First-principles data

Cu₆La₅Y (Immm) by r2SCAN -> worst-axis ρ_0λ 15.7 ×10⁻¹⁶ Ω m²